Calculated properties

1. cubic gallium(III) arsenide, arsenic monovacancy paired with an indium substitutional on gallium: r²SCAN ε(1+/1−) − Ev 0.61 eV, ε(1−/2−) − Ev 0.96 eV
2. Pb2B2SiO7 [P-42_1m, No. 113]: SCAN (remark: doubtful: it includes the strain energy of another functional's geometry) ΔHf -2.30 eV atom⁻¹
3. AuAlSiO4 [R3c]: r²SCAN, for one domain at 0 K abs(d33) 5.5 pC/N
4. BeCdSn2As4 [I-4, No. 82]: HSE06 + spin-orbit coupling S_undoped(600 K) with DOS scattering -633 μV K⁻¹, S_undoped(900 K) with DOS scattering -417 μV K⁻¹
5. LiMgAs [F-43m, No. 216], germanium substitutional on arsenic: r²SCAN+rVV10, against HSE06's band edges EA − EV 0.73 eV, ionization energy of the deepest defect level, measured from the nearer band edge 0.73 eV, peak position of the acceptor luminescence band 0.91 eV, classical carrier capture barrier ΔEb 0.72 eV
6. Zr6Cu7Zn16 [Fm-3m, No. 225]: r²SCAN Re(ε) at 633 nm -4.1, absorptive part ε2 of the complex permittivity for 633 nm light 21
7. ordered Ba0.5Sr0.5Hf0.5Zr0.5O3 [F-43m, No. 216]: HSE calculated minimum direct energy gap 5.01 eV, crystal density 6.82 g cm⁻³, decomposition energy ΔEd (compound minus competing phases) 25 meV per atom
8. lead titanium oxide [P2_1/m, No. 11]: r²SCAN+rVV10 EFG Vzz (Pb) -38.5 ×10²¹ V/m², Pb-site field-gradient asymmetry parameter 0.27, EFG Vzz (Ti) 6.83 ×10²¹ V/m², Ti-site field-gradient asymmetry parameter 0.22, absolute value of the nuclear quadrupole coupling constant of titanium 40.8 MHz, highest ν_NQR(Ti) 8.70 MHz
9. cubic zirconium mononitride, under +4.5% shear between [001] and [110]: optPBE-vdW (remark: without LO-TO splitting) highest phonon wavenumber at q = 0 (without LO–TO splitting) 478 1/cm
10. orthorhombic SiSe2 [Ibam], As on Se's site, in the growth that favours it most: r²SCAN+rVV10 with HSE06 band edges defect formation energy at mid-gap 1.11 eV
11. a-As0.45Se0.4Ge0.15: r²SCAN (remark: a learned potential made the glass) static dielectric constant ε0 11.360
12. Cs3TlF4 [R3m, No. 160], -1% (0001) biaxial strain: G0W0+BSE Eb (lowest direct exciton) 1.584 eV, first bright exciton energy EX 5.701 eV, real part of the complex refractive index at 589 nm with excitonic effects 1.668
13. Ca6Sn2O [P-3m1, No. 164]: r²SCAN ΔHf -1.20 eV atom⁻¹
14. CaScPd6 [P4/mmm]: r²SCAN elastic tensor component C11 155 GPa, elastic tensor component C12 112 GPa, elastic tensor component C13 114 GPa, elastic tensor component C33 157 GPa, elastic tensor component C44 63.7 GPa, elastic tensor component C66 67.4 GPa
15. Cu2CoScO5 [P6_3mc, No. 186]: r²SCAN+U (remark: the magnetic order is undecided) magnetic moment per atom 0.00 μB/atom
16. CH4N4O2 [Fdd2, No. 43]: HSE calculated band gap Eg 4.44 eV